Computed values

Q: What does r2SCAN give for InMgYS₄ (Imma) (at 300 K)?
A: The third- to second-order force ratio F3/F2 in percent at classical thermal displacements is 21, the Γ_4ph as a percentage of Γ_total for heat-carrying phonons is 7 and the percentage contribution of tunneling to thermal conductivity is 3.